* Y₅HfRh₆ (Immm): r2SCAN g(E_F) 0.52 per eV per atom
* BaPt₂SbAs (P2₁/m): r2SCAN g(E_F) 0.49 per eV per atom
* Y₃Au₂Si₄ (C2/m): r2SCAN g(E_F) 0.37 per eV per atom
* Ag₉Zn₂Al (P4/mmm): r2SCAN g(E_F) 0.27 per eV per atom
* La₆Ru₃Au (P2₁/m): r2SCAN g(E_F) 0.64 per eV per atom
* La₄RuGa (C2/c): r2SCAN g(E_F) 0.65 per eV per atom
* PdCu₁₄Si (Amm2): r2SCAN g(E_F) 0.31 per eV per atom
* NdGa2Al2 (I4/mmm): r2SCAN g(E_F) 0.40 per eV per atom
* MnPd₁₂Cu₆ (R-3): r2SCAN g(E_F) 0.82 per eV per atom
* Li(O2)4 (R-3m): r2SCAN g(E_F) 0.030 per eV per atom
* Zr₆CoS₂ (Pnnm): r2SCAN g(E_F) 0.80 per eV per atom
* La₂Co₅Si₄ (Fmmm): r2SCAN g(E_F) 0.48 per eV per atom
* Ca₂La₃Ni₂ (C2/m): r2SCAN g(E_F) 0.57 per eV per atom
* HfAu₄Zn₂ (R-3m): r2SCAN g(E_F) 0.40 per eV per atom
* CuAg₉ (Cmmm): r2SCAN g(E_F) 0.28 per eV per atom
* Ni2IrZn4 (I4/mmm): r2SCAN g(E_F) 0.34 per eV per atom
* BiIn₄SnSe₈ (R3m): r²SCAN+rVV10 g(E_F) 0.18 per eV per atom
* U₂PS (R-3m): r2SCAN g(E_F) 0.64 per eV per atom
* La2RhPd3Al4 (P-4m2): r2SCAN g(E_F) 0.74 per eV per atom
* Zr₄Ti₂Sn₃C₃ (C2/c): r2SCAN g(E_F) 0.39 per eV per atom
* Hf₄Pd₃Pt (Pm): r2SCAN g(E_F) 0.66 per eV per atom
* Cu₂Au₃Al₂ (C2/m): r2SCAN g(E_F) 0.27 per eV per atom
* La₂Pt₃Al₄Ge (P-4m2): r2SCAN g(E_F) 0.52 per eV per atom
* MoMn4Zn (F-43m): r2SCAN g(E_F) 0.77 per eV per atom
* CaAlGe (P-6m2): r2SCAN g(E_F) 0.24 per eV per atom
* Fe3Rh4Ir2 (C2/m): r2SCAN g(E_F) 0.93 per eV per atom
* LaYAl (I4mm): r2SCAN g(E_F) 0.71 per eV per atom
* Fe₃Ga (Pm-3n): r2SCAN g(E_F) 0.54 per eV per atom
* Hf₃Mo₃As₂P (P-62m): r2SCAN g(E_F) 0.34 per eV per atom
* La2Au5Al8Si2 (Cmmm): r2SCAN g(E_F) 0.35 per eV per atom
* Sc₂NiAs (Amm2): r2SCAN g(E_F) 0.44 per eV per atom
* Ta₆VPd (I4/mmm): r2SCAN g(E_F) 0.74 per eV per atom